Computed values

DFT-r2SCAN run on La2LiHO3 (Immm, No. 71) finished: magnetic moment per formula unit = 0.00 μB
r2SCAN+rVV10 run on SrCsBrCl2 (P4_2/mcm, No. 132) finished: magnetic moment = 0.00 μB/formula unit
r2SCAN+U run on TiMgTeO6 (P4_2nm, No. 102) finished: total spin moment per formula unit = 0.00 μB
DFT-r2SCAN run on CeNiGa2 (Cmmm) finished: net magnetic moment = 0.00 μB per formula unit
DFT (LDA) run on Cr2P2O7 (C2/m, No. 12) (remark: other calculations of this phase find no net moment) finished: magnetic moment = 8.00 μB/formula unit
rVV10 run on WMoF10 (P-1, No. 2) (remark: another spin order may be lower) finished: magnetic moment = 2.00 μB/formula unit
DFT-PBE run on Co3Pd (R-3m, No. 166) finished: net moment = 5.39 μB/formula unit
DFT-r2SCAN run on CoFe7B16 (Pm, No. 6) (remark: the magnetic order is undecided) finished: total magnetic moment per formula unit = 0.94 μB
r2SCAN+U run on Mo3CsO9 (C2/m, No. 12) finished: net magnetic moment = 0.00 μB per formula unit
DFT-r2SCAN run on marcasite-type RuP2 (Pnnm, No. 58) finished: net magnetisation per formula unit = 0.00 Bohr magnetons
DFT-r2SCAN run on Nb5Pt3O (P63/mcm) finished: total magnetic moment = 0.00 μB per formula unit
DFT-PBEsol run on NiSc (Pm-3m, No. 221) finished: net moment per formula unit = 0.00 μB
DFT-r2SCAN run on WZnLi2O5 (P4/nmm, No. 129) finished: magnetic moment = 0.00 μB per formula unit
DFT-r2SCAN run on C15b Ni5Hf finished: total spin moment = 1.47 μB/formula unit
DFT-HSE06 run on Li5Cs7As28 (Fd-3m, No. 227) finished: total spin moment = 0.00 μB per formula unit
PBE+D3(BJ) run on SnVTiS6 (Cm, No. 8) (remark: another spin order may be lower) finished: net magnetic moment = 0.74 μB per formula unit